Computed values

Formula	Space group	Case	Theory	Remark	Result
CaMg2F6	P42/mnm	-	r2SCAN	-	total magnetic moment per atom 0.0 μ_B/atom
Ca6ScS8	Fm-3m	-	r2SCAN	-	density of electronic states at εF 0.52 per eV per atom
CaLaNi6Pd2B2	P6/mmm	-	r2SCAN	-	palladium electric field gradient (Vzz) -10.4 ×10²¹ V/m²; asymmetry parameter η of the Pd EFG tensor 0.00; unsigned quadrupole coupling constant (QCC) of Pd 167 MHz; highest pure quadrupole resonance frequency of palladium 50.0 MHz; boron electric field gradient (Vzz) -0.52 ×10²¹ V/m²; asymmetry parameter η of the B EFG tensor 0.00
MnSb2Se4	C2/m	-	r2SCAN+rVV10	-	elastic stiffness constant C11 57.3 GPa; elastic stiffness constant C12 29.1 GPa; elastic stiffness constant C13 15.0 GPa; elastic stiffness constant C22 85.1 GPa; elastic stiffness constant C23 16.4 GPa; elastic stiffness constant C33 29.4 GPa
FrMoCl6	C2/c	-	r2SCAN+U+rVV10	-	⟨V_Bader⟩(Fr) 39.1 Å^3; ⟨V_Bader⟩(Mo) 11.3 Å^3; ⟨V_Bader⟩(Cl) 29.5 Å^3
NaZnSb	P4/nmm	+1.5% biaxial strain in the (001) plane	MACE-MPA-0 (machine-learned potential)	-	energy relative to the unstrained structure 1.897 meV/atom; mean in-plane normal stress in the tension-positive convention 0.787 GPa
SrBrF5	P21/m	-	PBE0	-	high-frequency dielectric constant 2.08; lowest Γ-point optical vibrational wavenumber 29 cm^-1; wavenumber of the highest vibrational mode at the Brillouin zone center with TO–LO splitting 665 cm^-1
V4S9Br4	P4/nmm	-	r2SCAN+rVV10	-	G 9.0 GPa; tensile modulus 23.0 GPa; Poisson's ratio σ 0.28; ρ 3.22 g/cm^3; bulk modulus (K) 16.9 GPa; universal anisotropy index A^U 3.5
BaSrCu4O4	I-4m2	-	r2SCAN+U	-	formation energy per atom -1.6 eV/atom
amorphous N55Si40H5 at 2.577 g/cm³	-	-	r2SCAN+rVV10	a learned potential made the glass; the glass is under strong stress; this method failed its lab check; its conductivities tend to be low	kAF (T = 100 K) 0.468 W/mK; kAF (T = 150 K) 0.755 W/mK; kAF (T = 200 K) 0.976 W/mK; kAF (T = 250 K) 1.14 W/mK; kAF (T = 400 K) 1.42 W/mK; kAF (T = 500 K) 1.51 W/mK
Fe5Rh3	Im-3m	-	PBEsol	-	electrical resistivity at 300 K 4 uOhm cm
ordered Sr0.5Ca0.5O	I41/amd	Sr vacancy defect (v_Sr), Δμ at the growth limit of lowest defect ΔHf	r2SCAN with HSE06 band edges	-	defect formation energy at the valence band maximum (q = +1) 3.51 eV; defect formation energy at the valence band maximum (q = -1) 4.08 eV; defect formation energy at the valence band maximum (q = -2) 5.56 eV
silicon-nitrogen-oxygen-hydrogen glass (30 at.% Si, 20 at.% N, 10 at.% O and 40 at.% H, density 2.102 g/cm³)	-	-	r2SCAN+rVV10	a learned potential made the glass; this method failed its lab check; its conductivities tend to be low	kAF (T = 100 K) 0.304 W/mK; kAF (T = 150 K) 0.412 W/mK; kAF (T = 200 K) 0.490 W/mK; kAF (T = 250 K) 0.552 W/mK; kAF (T = 400 K) 0.680 W/mK; kAF (T = 500 K) 0.731 W/mK
MgPt2In	I4/mmm	-	HSE06	-	formation energy per atom -0.8 eV/atom
MgO	Fm-3m	O vacancy	DD-RSH-CAM	further charges may be stable	spectral width of the emission at T = 300 K (e⁻ capture, initial q = +2) 0.76 eV
MnCoCuZn	F-43m	-	r2SCAN	-	Mn 3d PDOS at EF (states/eV/Mn atom) 0.30; Co 3d PDOS at EF (states/eV/Co atom) 0.24; Cu 3d PDOS at EF (states/eV/Cu atom) 0.062; Zn 3d PDOS at EF (states/eV/Zn atom) 0.011
Pd2Pt2Cu	Immm	-	r2SCAN	-	μ0M 0.14 T; spin polarization at the Fermi level -33 %
Ca2FeO3Cl	P4/nmm	-	r2SCAN	-	total magnetic moment per atom 0.7 μ_B/atom
SrRu2B2	I4/mmm	-	r2SCAN	-	electrical resistivity at 300 K 58 uOhm cm
TlCrP2O7	P21/c	-	r2SCAN+U	-	elastic stiffness constant C11 104 GPa; elastic stiffness constant C12 44.7 GPa; elastic stiffness constant C13 34.2 GPa; elastic stiffness constant C22 136 GPa; elastic stiffness constant C23 29.2 GPa; elastic stiffness constant C33 174 GPa
LaP7	P21/c	-	r2SCAN	-	static dielectric constant 15
HfTa3V8	P3m1	-	r2SCAN	-	ρλ product along the least favorable axis 17.7 ×10⁻¹⁶ Ω m²
Y2Co2Te	P63/mmc	-	r2SCAN	-	N(EF) including spin-orbit coupling 0.36 per eV per atom
zinc sulfide	P3m1	(10-10) in-plane biaxial strain of -1%	Stillinger-Weber (force field)	-	lowest zone-centre optic mode frequency (negative when imaginary) 25.65 cm^-1